Computed values

tetragonal intermetallic Hf2NbAu (P4/mmm); r2SCAN; energy above the hull (EAH): 58 meV per atom; cohesive energy E_c: 5.93 eV atom⁻¹; total density of states (TDOS) at E_F: 0.88 per eV per atom; unrenormalized Sommerfeld coefficient γ_0: 8.24 mJ/(mol K²); density ρ: 13.78 g/cc; energy of formation including the spin-orbit interaction: -0.307 eV atom⁻¹
hexagonal intermetallic PtNi5 (P-6m2); PBEsol+DMFT; electronic specific-heat coefficient γ: 156.78 mJ/(mol K²)
rhombohedral intermetallic LaPt4GaAl2 (R-3m); r2SCAN; energy above the hull (EAH): 69 meV per atom; cohesive energy E_c: 5.63 eV atom⁻¹; total density of states (TDOS) at E_F: 0.24 per eV per atom; unrenormalized Sommerfeld coefficient γ_0: 4.48 mJ/(mol K²); density ρ: 12.15 g/cc; energy of formation including the spin-orbit interaction: -1.015 eV atom⁻¹
tetragonal yttrium osmium rhodium silicide (YOsRhSi2) (I-4m2); r2SCAN; energy above the hull (EAH): 0.0 meV per atom; cohesive energy E_c: 6.42 eV atom⁻¹; total density of states (TDOS) at E_F: 0.31 per eV per atom; unrenormalized Sommerfeld coefficient γ_0: 3.60 mJ/(mol K²); density ρ: 8.83 g/cc; energy of formation including the spin-orbit interaction: -1.008 eV atom⁻¹